With r²SCAN+U, we obtain for BaNiF6 (barium hexafluoronickelate(IV)) (space group R-3m, #166) a volume of 13.5 Å³/atom.